Simulation summary

formula, space group, case, theory, remark, result
monoclinic Y6BeSe5, "C2/m, No. 12", (131) facet, r2SCAN, -, work function 2.86 eV
monoclinic Ba2PtIrO6, "C2/m, No. 12", -, r2SCAN, -, mean Bader basin volume (Ba) 22.0 Å³; mean Bader basin volume (Pt) 18.6 Å³; mean Bader basin volume (Ir) 11.2 Å³; mean Bader basin volume (O) 12.4 Å³
orthorhombic BaMg2Au3, "Cmcm, No. 63", -, r2SCAN, -, interband ε2 (0.5 eV) 63; interband ε2 (0.75 eV) 52; interband ε2 (1 eV) 47; interband ε2 (1.25 eV) 29; interband ε2 (1.5 eV) 22; interband ε2 (2 eV) 14
rhombohedral Ag7HgZrNb7O24, "R3, No. 146", -, r2SCANh, without LO-TO splitting, top optical phonon 897 cm⁻¹